β-gallium(III) oxide, complex formed by a carbon-on-oxygen substitution and a titanium-on-gallium substitution by PBE0 (remark: the host may rearrange around C_O(+2)) → binding energy (positive if they attract) (C_O(+2) + Ti_Ga(+1) → C_O–Ti_Ga(+3)) -0.59 eV
alpha-quartz silicon dioxide (space group P3<sub>2</sub>21), complex formed by a magnesium-on-silicon substitution and the fluorine interstitial by DFT-HSE06 (remark: Mg_Si–F_i(+2) can rearrange into a lower defect; the host may rearrange around Mg_Si–F_i(+2); Mg_Si–F_i can rearrange into a lower defect; the host may rearrange around Mg_Si(+1); a lower state of Mg_Si(+1) may be missing; F_i(+1) can rearrange into a lower defect; F_i can rearrange into a lower defect) → binding energy (positive if they attract) (Mg_Si(+1) + F_i(+1) → Mg_Si–F_i(+2)) 1.22 eV
germanium, complex formed by an indium substitutional and the fluorine interstitial by DFT-HSE06 → binding energy (positive if they attract) (Fermi level at the valence band's top) 0.61 eV, binding energy (positive if they attract) (Fermi level at mid-gap) 0.11 eV, binding energy (positive if they attract) (Fermi level at the conduction band's bottom) -0.27 eV, binding energy (positive if they attract) (between neutral defects) 0.85 eV
4H-SiC (space group P63mc), B on C's site next to P on C's site by DFT-r2SCAN → binding energy (positive if they attract) (B_C(0) + P_C(+1) → B_C–P_C(+1)) 0.29 eV, binding energy (positive if they attract) (B_C(-1) + P_C(+1) → B_C–P_C(0)) 0.50 eV
monoclinic IGZO (space group P2/m), complex formed by a tungsten-on-indium substitution and the zinc vacancy, chemically ordered alloy by DFT-HSE06 (remark: W_In(+3) may not be converged) → binding energy (positive if they attract) (Fermi level at mid-gap) 2.39 eV
monoclinic zirconium dioxide, complex formed by a chlorine-on-oxygen substitution and an yttrium-on-zirconium substitution by DFT-HSE06 → binding energy (positive if they attract) (Cl_O(+1) + Y_Zr(-1) → Cl_O–Y_Zr(0)) 0.48 eV, binding energy (positive if they attract) (Cl_O(0) + Y_Zr(-1) → Cl_O–Y_Zr(-1)) 0.40 eV
ordered Hf<sub>0.5</sub>Zr<sub>0.5</sub>O<sub>2</sub> (space group Pc), complex formed by an yttrium-on-hafnium substitution and an yttrium-on-hafnium substitution, chemically ordered alloy by DFT-HSE06 (remark: the host may rearrange around Y_Hf–Y_Hf(+2); the host may rearrange around Y_Hf(+1)) → binding energy (positive if they attract) (Y_Hf(+1) + Y_Hf(+1) → Y_Hf–Y_Hf(+2)) 0.23 eV
wurtzite GaN (space group P63mc), Fe on Ga's site next to S on N's site by DFT-HSE06 → binding energy (positive if they attract) (Fermi level at the valence band's top) 0.10 eV, binding energy (positive if they attract) (Fermi level at mid-gap) 0.10 eV, binding energy (positive if they attract) (Fermi level at the conduction band's bottom) 0.97 eV, binding energy (positive if they attract) (between neutral defects) 1.42 eV